{"formula": "AsNNa6", "sg": "P-6m2", "xc": "PET-OMat-S (machine-learned potential)", "unit cell volume [Å³]": 172.3, "number of formula units Z": 1, "volume per atom [Å³]": 21.54}
{"formula": "Ca5CrN5", "sg": "C2/m", "xc": "r2SCAN+rVV10", "unit cell volume [Å³]": 784.5, "number of formula units Z": 4}
{"formula": "AgS2Sc", "sg": "C2", "xc": "DFT (PBEsol)", "unit cell volume (8 atoms) [Å³]": 150.9}
{"formula": "zinc-blende GaSb", "sg": "F-43m", "xc": "DFT-LDA", "unit cell volume [Å³]": 222.2, "number of formula units Z": 4}